## C2H8Mn2N2Se2 [#61]
r2SCAN+rVV10 shifted to the HSE06 gap results
RI at 589 nm (along a): 2.06
refractive index at 589 nm for light polarized along b: 1.96
refractive index at 589 nm for light polarized along c: 2.05

## Sc5PtCu2 [I4/mcm]
r²SCAN results
plasma frequency: 2.15 eV
r.m.s. Fermi speed: 1.78 ×10⁵ m/s
figure of merit ρ_0λ: 20.8 ×10⁻¹⁶ Ω m²
lowest Drude plasma frequency: 1.42 eV
largest principal plasma frequency: 2.43 eV
ρλ along the most favorable axis: 16.6 ×10⁻¹⁶ Ω m²

## C22H20F12HgN4P2 [#2]
HSE results
calculated minimum direct energy gap: 4.77 eV
calculated band gap with SOC: 4.69 eV
calculated spin-orbit-corrected direct band-gap energy: 4.71 eV

## ScMn2 [#63]
r²SCAN results
magnon bandwidth: 522 meV

## Cu3Au-type Pt3Zn
r²SCAN results
bulk elastic modulus: 236 GPa

## Ni2GeSi [P21/m]
r²SCAN results
plasma frequency: 5.28 eV
r.m.s. Fermi speed: 7.08 ×10⁵ m/s
figure of merit ρ_0λ: 13.0 ×10⁻¹⁶ Ω m²
lowest Drude plasma frequency: 4.73 eV
largest principal plasma frequency: 5.55 eV
ρλ along the most favorable axis: 11.0 ×10⁻¹⁶ Ω m²

## Zr5Ir [#12]
r²SCAN results
shear modulus of elasticity: 45.4 GPa
Young's modulus (Y): 119 GPa
Poisson's ratio (μ): 0.31
density ρ: 8.45 g cm⁻³
hydrostatic bulk modulus: 105 GPa
elastic anisotropy (universal index): 0.50

## Y3VFe8 [#160]
r²SCAN results
shear modulus of elasticity: 61.4 GPa
Young's modulus (Y): 154 GPa
Poisson's ratio (μ): 0.26
density ρ: 6.69 g cm⁻³
hydrostatic bulk modulus: 106 GPa
elastic anisotropy (universal index): 0.06